{"compound": "Cu1 Na2 O2", "space_group": "No. 71", "system": "start: HSE06", "method": "G₀W₀@HSE06", "Eg (G0W0/HSE06) [eV]": 3.47, "minimum direct quasiparticle gap within a single spin channel (G_0W_0, HSE06 starting point) [eV]": 3.59, "exchange splitting of the conduction band minimum from G0W0 on top of HSE06 [eV]": 0.00, "exchange splitting of the valence band maximum from G0W0 on top of HSE06 [eV]": 0.00}